Simulation summary

Na₂Te [Fm3̄m] (+0.8% uniaxial deformation along [110]) was studied in DFT-PBEsol, where its bulk modulus K equals 20 GPa. a 10 nm layer of Ga₂₁In₁₅N₃₆:Hg was studied in VASP (HSE06 on PBE+U geometries), where its base-10 logarithm of the SRH lifetime τ_SRH equals -4.39 s.